Calculated properties

| Crystal | Space group | Functional | Result |
|---|---|---|---|
| seleninyl difluoride (SeOF2) | Pca21 | DFT (LDA) | unit-cell volume (16 atoms) 200.5 Å³ |
| Ni3Pd3GeSi5 | P4mm | r²SCAN-L | unit cell volume 160.1 Å³; number of atoms in the cell 12 |
| Mn4OSe3 | P-4m2 | r²SCAN+rVV10 | unit-cell volume (Z = 1) 163.1 Å³; volume per atom 20.39 Å³ |
| AlNbNi2 | Fm-3m | OFR2 | volume of the unit cell 208.8 Å³; number of formula units Z 4 |
| LuH2Br | R-3m | rVV10 | unit cell volume (hexagonal axes, 24 atoms) 357.6 Å³; volume per atom 14.90 Å³ |
| HfZr3Se8 | P-4m2 | DFT-PBEsol | cell volume V 278.2 Å³; number of formula units Z 1 |
| Ni5PdTe3Se5 | Cm | MACE-MPA-0 (machine-learned potential) | unit-cell volume (Z = 2) 558.1 Å³ |
| MnP-type zirconium monotelluride | - | DFT (r2SCAN) | volume of the unit cell (8 atoms) 198.2 Å³ |
| MgSr3Se4 | Pm-3m | DFT-PBEsol | volume of the conventional unit cell (Z = 1) 223.3 Å³ |
| CrSc3O6 | R-3 | BLYP | unit-cell volume (hexagonal axes, Z = 6) 711.0 Å³; volume per atom 11.85 Å³ |
| As4SeS3Br4 | Cm | r²SCAN+D3(BJ) | conventional cell volume 632.4 Å³; number of atoms in the cell 24; volume per atom 26.35 Å³ |
| Ag2BiSb | P-6m2 | DFT-PBE | unit cell volume (Z = 1) 101.3 Å³; volume per atom 25.34 Å³ |
| BaKSbS4 | P21/m | r²SCAN+rVV10 | conventional cell volume (14 atoms) 419.0 Å³ |
| GaCuMgSr | R3m | HSE12 | cell volume V (hexagonal axes) 302.0 Å³; number of formula units Z 3; volume per atom 25.17 Å³ |
| ZnCs4P2 | R-3m | r²SCAN+U | unit cell volume (hexagonal axes) 907.0 Å³; number of atoms in the cell 21 |
| NaCl-type zinc monosulfide | - | PET-MAD-S 1.6 (machine-learned potential) | unit cell volume (Z = 4) 129.6 Å³ |